DFT (r2SCAN) run on hexagonal PdZn2In (No. 194) finished: imaginary dielectric function ε_2 (interband only) at 3 eV = 12, imaginary dielectric function ε_2 (interband only) at 5 eV = 5.4
DFT (r2SCAN) run on hexagonal TaVGeC (No. 186) finished: imaginary dielectric function ε_2 (interband only) at 0.5 eV = 38, imaginary dielectric function ε_2 (interband only) at 0.75 eV = 47, imaginary dielectric function ε_2 (interband only) at 1 eV = 49, imaginary dielectric function ε_2 (interband only) at 1.25 eV = 49, imaginary dielectric function ε_2 (interband only) at 1.5 eV = 26, imaginary dielectric function ε_2 (interband only) at 2 eV = 14
r2SCAN+rVV10 run on orthorhombic AgCuSn2Te4 (No. 42) finished: imaginary dielectric function ε_2 (interband only) at 0.5 eV = 7.4, imaginary dielectric function ε_2 (interband only) at 0.75 eV = 7.7, imaginary dielectric function ε_2 (interband only) at 1 eV = 9.5, imaginary dielectric function ε_2 (interband only) at 1.25 eV = 8.8, imaginary dielectric function ε_2 (interband only) at 1.5 eV = 6.8, imaginary dielectric function ε_2 (interband only) at 2 eV = 6.8
DFT (r2SCAN) run on AgAuZn2 (Fm-3m) finished: imaginary dielectric function ε_2 (interband only) at 0.5 eV = 65, imaginary dielectric function ε_2 (interband only) at 0.75 eV = 16, imaginary dielectric function ε_2 (interband only) at 1 eV = 6.0, imaginary dielectric function ε_2 (interband only) at 1.25 eV = 3.0, imaginary dielectric function ε_2 (interband only) at 1.5 eV = 1.7, imaginary dielectric function ε_2 (interband only) at 2 eV = 0.91
DFT (r2SCAN) run on tetragonal La2Pd2Au (No. 127) finished: imaginary dielectric function ε_2 (interband only) at 3 eV = 9.3, imaginary dielectric function ε_2 (interband only) at 5 eV = 8.0
DFT (r2SCAN) run on tetragonal Mg2Ni2Zn (No. 127) finished: imaginary dielectric function ε_2 (interband only) at 3 eV = 17, imaginary dielectric function ε_2 (interband only) at 5 eV = 3.8
DFT (r2SCAN) run on antiperovskite Ce3AlN (No. 221) finished: imaginary dielectric function ε_2 (interband only) at 3 eV = 8.8, imaginary dielectric function ε_2 (interband only) at 5 eV = 8.3
DFT (r2SCAN) run on rhombohedral In4GaSn2 (No. 166) finished: imaginary dielectric function ε_2 (interband only) at 3 eV = 8.9, imaginary dielectric function ε_2 (interband only) at 5 eV = 2.2
DFT (r2SCAN) run on HfZr4Ru (C2/m) finished: imaginary dielectric function ε_2 (interband only) at 3 eV = 19, imaginary dielectric function ε_2 (interband only) at 5 eV = 9.9
DFT (r2SCAN) run on tetragonal Mg4Pd3Zn (No. 123) finished: imaginary dielectric function ε_2 (interband only) at 3 eV = 5.2, imaginary dielectric function ε_2 (interband only) at 5 eV = 3.5
r2SCAN+rVV10 run on tetragonal BaAu2Bi2 (No. 139) finished: imaginary dielectric function ε_2 (interband only) at 3 eV = 15, imaginary dielectric function ε_2 (interband only) at 5 eV = 7.6
DFT (r2SCAN) run on monoclinic Ba2InGe2 (No. 12) finished: imaginary dielectric function ε_2 (interband only) at 0.5 eV = 32, imaginary dielectric function ε_2 (interband only) at 0.75 eV = 15, imaginary dielectric function ε_2 (interband only) at 1 eV = 10, imaginary dielectric function ε_2 (interband only) at 1.25 eV = 12, imaginary dielectric function ε_2 (interband only) at 1.5 eV = 11, imaginary dielectric function ε_2 (interband only) at 2 eV = 14
DFT (r2SCAN) run on cubic HfNi5 (No. 216) finished: imaginary dielectric function ε_2 (interband only) at 0.5 eV = 92, imaginary dielectric function ε_2 (interband only) at 0.75 eV = 91, imaginary dielectric function ε_2 (interband only) at 1 eV = 59, imaginary dielectric function ε_2 (interband only) at 1.25 eV = 47, imaginary dielectric function ε_2 (interband only) at 1.5 eV = 38, imaginary dielectric function ε_2 (interband only) at 2 eV = 22
DFT (r2SCAN) run on tetragonal Hf3ZrRu2 (No. 123) finished: imaginary dielectric function ε_2 (interband only) at 0.5 eV = 45, imaginary dielectric function ε_2 (interband only) at 0.75 eV = 42, imaginary dielectric function ε_2 (interband only) at 1 eV = 28, imaginary dielectric function ε_2 (interband only) at 1.25 eV = 30, imaginary dielectric function ε_2 (interband only) at 1.5 eV = 33, imaginary dielectric function ε_2 (interband only) at 2 eV = 24
DFT (r2SCAN) run on tetragonal La2ScAg3 (No. 123) finished: imaginary dielectric function ε_2 (interband only) at 0.5 eV = 60, imaginary dielectric function ε_2 (interband only) at 0.75 eV = 43, imaginary dielectric function ε_2 (interband only) at 1 eV = 30, imaginary dielectric function ε_2 (interband only) at 1.25 eV = 19, imaginary dielectric function ε_2 (interband only) at 1.5 eV = 14, imaginary dielectric function ε_2 (interband only) at 2 eV = 11
r2SCAN+rVV10 run on monoclinic BaPt2BiSb (No. 11) finished: imaginary dielectric function ε_2 (interband only) at 0.5 eV = 64, imaginary dielectric function ε_2 (interband only) at 0.75 eV = 39, imaginary dielectric function ε_2 (interband only) at 1 eV = 26, imaginary dielectric function ε_2 (interband only) at 1.25 eV = 21, imaginary dielectric function ε_2 (interband only) at 1.5 eV = 17, imaginary dielectric function ε_2 (interband only) at 2 eV = 11